Computed values

[r2SCAN] β-calcium nitride, (0001)-oriented surface, N termination above 3 Ca: direction-averaged surface stress (tensile positive) = -1.0 N/m